Computed values

1. PtFeSbO6 [P-31c], 121Sb Mössbauer effect: r2SCAN isomer shift (IS) at the Sb site relative to InSb 6.82 mm/s, Sb quadrupole interaction eQV_zz -2.62 mm/s, zz component of the Sb electric-field-gradient tensor in its principal axis system 5.96 ×10²¹ V/m², EFG asymmetry (Sb) 0.00
2. AgCa2SbS4 [Fmm2], 121Sb Mössbauer effect: r2SCAN isomer shift (IS) at the Sb site relative to InSb -5.68 mm/s, Sb quadrupole interaction eQV_zz 7.97 mm/s, zz component of the Sb electric-field-gradient tensor in its principal axis system -18.2 ×10²¹ V/m², EFG asymmetry (Sb) 0.60
3. Mg2SbN [R-3m], 121Sb Mössbauer effect: r2SCAN isomer shift (IS) at the Sb site relative to InSb -2.11 mm/s, Sb quadrupole interaction eQV_zz 23.21 mm/s, zz component of the Sb electric-field-gradient tensor in its principal axis system -52.9 ×10²¹ V/m², EFG asymmetry (Sb) 0.00
4. Na4Sb3AsSe8 [R-3m], 121Sb Mössbauer effect: r2SCAN+rVV10 isomer shift (IS) at the Sb site relative to InSb -8.45 mm/s, Sb quadrupole interaction eQV_zz -0.63 mm/s, zz component of the Sb electric-field-gradient tensor in its principal axis system 1.43 ×10²¹ V/m², EFG asymmetry (Sb) 0.66
5. In2Ti8Sb [C2/m], 121Sb Mössbauer effect: r2SCAN isomer shift (IS) at the Sb site relative to InSb 2.78 mm/s, Sb quadrupole interaction eQV_zz -1.93 mm/s, zz component of the Sb electric-field-gradient tensor in its principal axis system 4.40 ×10²¹ V/m², EFG asymmetry (Sb) 0.73
6. VSbTe4 [C2/m], 121Sb Mössbauer effect: r2SCAN+rVV10 isomer shift (IS) at the Sb site relative to InSb -2.59 mm/s, Sb quadrupole interaction eQV_zz -1.87 mm/s, zz component of the Sb electric-field-gradient tensor in its principal axis system 4.26 ×10²¹ V/m², EFG asymmetry (Sb) 0.61
7. Ag2GeSbS4 [Pmn21], 121Sb Mössbauer spectrum: r2SCAN isomer shift (IS) at the Sb site relative to InSb -5.88 mm/s, Sb quadrupole interaction eQV_zz 18.96 mm/s, zz component of the Sb electric-field-gradient tensor in its principal axis system -43.2 ×10²¹ V/m², EFG asymmetry (Sb) 0.43
8. Bi2La3Sb [Immm], 121Sb Mössbauer effect: r2SCAN+rVV10 isomer shift (IS) at the Sb site relative to InSb 1.08 mm/s, Sb quadrupole interaction eQV_zz -0.29 mm/s, zz component of the Sb electric-field-gradient tensor in its principal axis system 0.66 ×10²¹ V/m², EFG asymmetry (Sb) 0.43
9. SrCsSbSe4 [P21/m], 121Sb Mössbauer effect: r2SCAN+rVV10 isomer shift (IS) at the Sb site relative to InSb 1.85 mm/s, Sb quadrupole interaction eQV_zz -0.57 mm/s, zz component of the Sb electric-field-gradient tensor in its principal axis system 1.30 ×10²¹ V/m², EFG asymmetry (Sb) 0.88
10. BaNiRhSb2 [I-4m2], 121Sb Mössbauer spectrum: r2SCAN isomer shift (IS) at the Sb site relative to InSb 0.85 mm/s, Sb quadrupole interaction eQV_zz -7.00 mm/s, zz component of the Sb electric-field-gradient tensor in its principal axis system 16.0 ×10²¹ V/m², EFG asymmetry (Sb) 0.14
11. TiYSb [I4/mmm], 121Sb Mössbauer effect: r2SCAN isomer shift (IS) at the Sb site relative to InSb 2.14 mm/s, Sb quadrupole interaction eQV_zz -1.19 mm/s, zz component of the Sb electric-field-gradient tensor in its principal axis system 2.71 ×10²¹ V/m², EFG asymmetry (Sb) 0.42
12. La4GeSb [P21/m], 121Sb Mössbauer spectrum: r2SCAN isomer shift (IS) at the Sb site relative to InSb 1.21 mm/s, Sb quadrupole interaction eQV_zz -3.11 mm/s, zz component of the Sb electric-field-gradient tensor in its principal axis system 7.10 ×10²¹ V/m², EFG asymmetry (Sb) 0.80
13. RhNiLaSbAs [P4/nmm], 121Sb Mössbauer effect: r2SCAN isomer shift (IS) at the Sb site relative to InSb 2.10 mm/s, Sb quadrupole interaction eQV_zz 0.17 mm/s, zz component of the Sb electric-field-gradient tensor in its principal axis system -0.38 ×10²¹ V/m², EFG asymmetry (Sb) 0.00
14. Au2Sr2Sb [C2/m], 121Sb Mössbauer effect: r2SCAN+rVV10 isomer shift (IS) at the Sb site relative to InSb 0.95 mm/s, Sb quadrupole interaction eQV_zz 6.86 mm/s, zz component of the Sb electric-field-gradient tensor in its principal axis system -15.7 ×10²¹ V/m², EFG asymmetry (Sb) 0.47
15. PdHfSb [Pnma], 121Sb Mössbauer effect: r2SCAN isomer shift (IS) at the Sb site relative to InSb 2.77 mm/s, Sb quadrupole interaction eQV_zz -4.78 mm/s, zz component of the Sb electric-field-gradient tensor in its principal axis system 10.9 ×10²¹ V/m², EFG asymmetry (Sb) 0.81
16. La3Ca2Sb3 [P63/mcm], 121Sb Mössbauer effect: r2SCAN+rVV10 isomer shift (IS) at the Sb site relative to InSb 1.28 mm/s, Sb quadrupole interaction eQV_zz 3.94 mm/s, zz component of the Sb electric-field-gradient tensor in its principal axis system -8.99 ×10²¹ V/m², EFG asymmetry (Sb) 0.64